Computed values

formula; space group; system; functional; remark; result
Cu5Ag3; Amm2; -; DFT-r2SCAN; -; "density ρ 9.687 g/cm3; mean nearest-neighbor separation 2.603 angstrom; a 4.356 angstrom; b-axis lattice constant 5.476 angstrom; lattice constant c 9.216 angstrom; avg. NN distance at the Cu site (12 neighbors) 2.683 angstrom"
B2 ruthenium monoaluminide; -; [001], [110] shear strain component = +3%; HSEsol; -; lowest optical phonon frequency at Γ (imaginary shown as negative) 305.1 cm-1
CaAg2Te2; P-3m1; -; r²SCAN+rVV10; -; CBM effective mass 0.17 m0
As2TeO8; P2_1/c; -; DFT-HSE06; -; computed direct band gap 3.44 eV
P21/m ZrTe3(001) on Fm-3m Ir2P(100); -; -; r²SCAN+rVV10; -; "shortest interatomic distance across the interface 2.57 angstrom; contact potential across the interface -0.22 eV"
AgBi2IrO6; R3; -; DFT-r2SCAN; -; "elastic stiffness constant C11 159 GPa; elastic stiffness constant C12 124 GPa; elastic stiffness constant C13 76.8 GPa; elastic stiffness constant C33 71.6 GPa; elastic stiffness constant C44 29.9 GPa; elastic stiffness constant C14 -6.4 GPa"
Fe2MnGa; Fm-3m; -; DFT-HSE06; -; computed bandgap 0.00 eV
CuAlS2(110) with a BeSe(110) overlayer; -; -; r²SCAN+rVV10 with HSE06 band edges; this method missed its lab check; conduction band offset (BeSe relative to CuAlS2) 0.07 eV
Ba2NiReO6; Fm-3m; -; r²SCAN+U; -; "EFG Vzz (Ba) 0.00 ×10²¹ V/m²; EFG Vzz (Ni) 0.00 ×10²¹ V/m²; EFG Vzz (Re) 0.00 ×10²¹ V/m²; EFG Vzz (O) 5.10 ×10²¹ V/m²; O quadrupolar asymmetry parameter ηQ 0.00; unsigned quadrupole coupling constant (QCC) of O 3.16 MHz"
Cu(110) contact to ML BiOI; -; -; r²SCAN+rVV10; -; "unrelaxed work of separation W_sep 0.637 J/m^2; interlayer distance 2.48 angstrom; contact work function 4.44 eV"
Y6MnBi2; P-62m; -; r²SCAN+rVV10; -; "Y-4d N(EF) per eV per Y atom 0.38; Mn-3d N(EF) per eV per Mn atom 0.10; Bi-6s N(EF) per eV per Bi atom 0.002; Bi-6p N(EF) per eV per Bi atom 0.040"
Mg3HgS4; P-43m; electrons; r²SCAN + spin-orbit coupling; -; "largest ratio of power factor to scattering time at 600 K with a thermopower of at least 100 μV/K in magnitude 5.4 ×10¹⁰ W/(m K² s); largest ratio of power factor to scattering time at 900 K with a thermopower of at least 100 μV/K in magnitude 10 ×10¹⁰ W/(m K² s)"
Mn3Cr3Ti2O16; P1; -; r²SCAN+U; -; "Curie temperature 61 K; magnetic transition temperature (MFA) 184 K; TCW 160 K; energy span of the magnon dispersion 68 meV"
Cs2C2O4 (dicesium oxalate); P2_1/c; -; DFT-r2SCAN; -; "formation energy relative to the convex hull 19 meV/atom; cohesive energy 5.17 eV atom⁻¹; density ρ 3.79 g/cm3"
SrCa3O4; Pm-3m; oxygen vacancy (V(O)), Wyckoff position 3d (0.5, 0, 0), growth conditions most favorable for the defect; r²SCAN with HSE06 band edges; further charges may be stable; defect formation energy at mid-gap -0.21 eV
MoIr; P4/mmm; -; HSE12s; without LO-TO splitting; highest-frequency Γ mode without LO–TO splitting 173 cm-1